Crystal  Symmetry  Case  Theory  Remark  Result  experimental value
CrSnSe₂  I4/mmm  -  DFT-r2SCAN  -  highest magnetic moment on any atom 3.39 μ_B; spontaneous magnetization 0.00 T; magnitude of the spin polarisation of the Fermi-level density of states 0.00 %; lowest energy among non-FM spin configurations, referenced to FM -282 meV per magnetic atom  -
MgHg₂S₃  Imm2  -  r2SCAN-L  -  reciprocal of the direction-averaged inverse hole effective mass 0.301 m₀  -
C13H28N2O13  P1  -  r2SCAN+rVV10  -  average Bader charge of C 0.70 e; average Bader charge of H 0.32 e; average Bader charge of O -1.20 e; average Bader charge of N -1.29 e  -
MgCdSe2  R3m  Li on Cd's site, in the growth that favours it most  r2SCAN+rVV10 with HSE06 band edges  further charges may be stable  E_form at the VBM (q = +1) 1.15 eV; E_form at the VBM (q = 0) 1.02 eV; E_form at the VBM (q = -1) 1.50 eV  -
Nb₃MoCo₂Cu₂  P4mm  -  DFT-PBEsol  -  formation energy per atom 0.11 eV/atom  -
Cu(NH₃)₂Cl₂  Cmcm  -  r2SCAN+U+rVV10  -  3p orbital population per Cl atom (occupied states) 5.6; centroid of the occupied Cl 3p PDOS (E_VBM = 0) -1.61 eV  -
Mg2V2O7  P-1  -  DFT-r2SCAN  -  modulus of elasticity in shear 44.1 GPa; Young's modulus 113 GPa; ν 0.28; calculated density 3.29 g cm⁻³; K 84.7 GPa; A^U 0.61  density 3.1 g/cm³ (triclinic, observed density)
CuVO₃(010) surface  Cm  9.4 Å film  DFT-PBEsol  -  mean nearest-neighbor separation 1.721 Å; film thickness measured between the outermost atomic centers 8.433 Å; shortest interatomic distance 1.649 Å  -
AgBTeS  Cc  -  DFT-r2SCAN  -  modulus of elasticity in shear 22 GPa; Young's modulus 60 GPa  -
Sc₄S₃  Cmmm  -  DFT-r2SCAN  -  electron-phonon coupling parameter λep 0.36; proportion of the total e-ph coupling strength λ carried by the three lowest-lying branches 22 %; superconducting Tc 0.14 K; superconducting Tc from anisotropic theory 0.26 K; Tc^McMillan 0.16 K; Tc^AD 0.16 K  -
WRuGe₂(110) surface  Fm3̄m  8.6 Å film  DFT-PBEsol  -  surface energy γ 1.37 J m⁻²  -
MgGaVO4  Imma  (001) surface, ending in 2 O over 2 Mg, from the bulk band edges  DFT-HSE06  -  surface electron affinity (EA) 2.79 eV  -
Sc₁₂Cu₅In  Immm  -  DFT-r2SCAN  -  calculated band gap Eg 0.00 eV  -
KNdGeS₄  P2₁  -  DFT-r2SCAN  signs depend on the cell's orientation  NLO coefficient d22 7.80 pm/V; NLO coefficient d16 -2.46 pm/V; NLO coefficient d23 -2.23 pm/V; NLO coefficient d14 0.38 pm/V  -
GaN(0001)–NbS interface  -  -  DFT-r2SCAN  -  interfacial energy γ 1.05 J m⁻²  -
PbB2SiO6  R-3  -  DFT-PBEsol  -  total (electronic + ionic) dielectric constant 16.0  -
AsSe2  C2/m  -  r2SCAN+rVV10  -  valence-band density-of-states effective mass 1.9 m₀; effective density of states for holes at room temperature 6.7e+19 cm⁻³; energy separation ΔE to the next valence band 0.30 eV  -
antiperovskite Co₃ZnN  -  -  DFT-r2SCAN  -  average volume per atom 10.3 Å³ per atom  -
TiTeSe₄  P2/m  -  r2SCAN+rVV10  -  bulk modulus B 34 GPa  -
Fr₂TlBiI₆  Fm3̄m  -  r2SCAN+rVV10  -  calculated band gap Eg 1.33 eV  -
WO₃  P2₁/c  -  DFT-r2SCAN  -  min. optical phonon freq. at Γ (imag. as negative) 57.22 cm-1  -
Ga₄AlN₂P₃  R3m  -  r2SCAN+SOC  -  N(E) within ~0.4 eV of EF 0.049 states/eV per atom  -
Ag₂ScInO₄  P3̄m1  -  DFT-r2SCAN  -  root mean square atomic displacement (Ag, ∥ c, 298 K) 0.072 Å; rms thermal displacement of Ag atoms normal to the c axis at 298 K 0.131 Å; root mean square atomic displacement (Sc, ∥ c, 298 K) 0.090 Å; rms thermal displacement of Sc atoms normal to the c axis at 298 K 0.068 Å; root mean square atomic displacement (In, ∥ c, 298 K) 0.086 Å; rms thermal displacement of In atoms normal to the c axis at 298 K 0.068 Å  -
Sc₂MgAu₃  P3̄m1  -  DFT-r2SCAN  -  real dielectric function ε1(633 nm) -5.7; ε″(633 nm) 6.5  -
monoclinic fergusonite-type HoNbO₄  -  at 300 K  DFT-r2SCAN  -  lattice thermal conductivity κL 5.0 W/(m·K); isotope-pure lattice thermal conductivity (LTC) 5.0 W/(m·K); polycrystalline lattice thermal conductivity (100 nm grain size) 3.8 W/(m·K); thermal diffusivity of the lattice 1.9 mm²/s; heat capacity at constant volume (Cv) 2.60 MJ/(m³ K); heat-capacity-weighted anharmonic linewidth (% of frequency) 2.4  -
KNaNdTaO₅(111) surface  P4/nmm  -  DFT-r2SCAN  -  surface energy γ 0.75 J m⁻²  -
HfTeSe  P2/m  temperature: 300, bands: hse06, doping: 20  Boltzmann transport with scattering in proportion to the density of states (r2SCAN's bands fitted to HSE06's, with spin-orbit coupling)  -  S (n-type, 10²⁰ cm⁻³, 300 K, τ ∝ 1/DOS) -12 μV/K; thermoelectric power for 10²⁰ holes/cm³ at room temperature in the DOS scattering model 38 μV/K  -
Mg4TaO5  I4/m  -  PET-OMat-S (machine-learned potential)  -  min. optical phonon freq. at Γ (imag. as negative) 117.7 cm-1  -
Hf₂ZrNi₄Bi₂Sb₂  I4̄2m  -  r2SCAN shifted to the HSE06 gap  -  zero-frequency electronic refractive index 4.28; high-frequency dielectric constant 18.3; refractive index at 589 nm 5.03; Δn (long-wavelength limit) 0.007; birefringence at a wavelength of 589 nm 0.199; direct absorption onset at α = 1 μm⁻¹ 1.32 eV  -
cotunnite (PbCl2)  Pnma  -  r2SCAN+rVV10  -  phonon contribution to the Helmholtz free energy (T = 50 K) 20 meV/atom; phonon contribution to the Helmholtz free energy (T = 100 K) 13 meV/atom; phonon contribution to the Helmholtz free energy (T = 200 K) -16 meV/atom; phonon contribution to the Helmholtz free energy (T = 298 K) -56 meV/atom; phonon contribution to the Helmholtz free energy (T = 600 K) -223 meV/atom; phonon contribution to the Helmholtz free energy (T = 1000 K) -504 meV/atom  -
Al₂CO  P4̄m2  -  DFT-HSE06  -  calculated band gap Eg 1.94 eV  -
I-42d AgGaS2(101) on F-43m BeTe(110)  -  -  r2SCAN+rVV10 with HSE06 band edges  -  valence-band offset (film minus the substrate) -0.926 eV; conduction-band offset (film minus the substrate) -1.04 eV  -